Calculated properties

crystal & symmetry & theory & result \\
\hline
rhombohedral Cu1 In1 Sn1 & R-3m & r2SCAN+D3(BJ)-ATM & volume of the unit cell (hexagonal axes, Z = 6) 379.3 Å³ \\
monoclinic C5H7N3O2S & P21/c & r2SCAN+rVV10 & volume of the unit cell (72 atoms) 704.2 Å³ \\
Ti2NiCu & P21/m & PET-OMat-S (machine-learned potential) & volume of the unit cell 111.5 Å³; number of atoms in the cell 8 \\
β-tridymite SiO2 & - & PET-MAD-S 1.6 (machine-learned potential) & volume of the unit cell (12 atoms) 202.7 Å³ \\